Computed values

formula & space group & method & remark & result \\
\hline
Pd2Pt2Cu5 & P-1 & r²SCAN & - & Drude plasma frequency 4.78 eV; root-mean-square Fermi velocity 5.36 ×10⁵ m/s; ρλ 12.7 ×10⁻¹⁶ Ω m²; min. plasma freq. 3.80 eV; largest intraband plasma frequency 5.29 eV; figure of merit ρλ along the optimal transport axis 11.0 ×10⁻¹⁶ Ω m² \\
CoIn$_5$Pd$_4$ & P4/mmm & r²SCAN & - & total magnetic moment per atom 0.1 Bohr magnetons per atom \\
AuCu3-type Sn$_3$Th & - & r²SCAN & - & Th 6d partial density of states at the Fermi level per eV per Th atom 0.45; Th 5f partial density of states at the Fermi level per eV per Th atom 0.70; Sn 5s partial density of states at the Fermi level per eV per Sn atom 0.067; Sn 5p partial density of states at the Fermi level per eV per Sn atom 0.43 \\
film of Au (111) on fluorite-structured BaF$_2$ (110) & - & r2SCAN+rVV10 & this method failed a lab check: a work of adhesion's change between two substrates & reversible work per unit area to separate the interface into two free surfaces 0.40 J/m^2; work of adhesion (limited to the metal's work of cohesion) 0.40 J/m^2; angle of contact 133 ° \\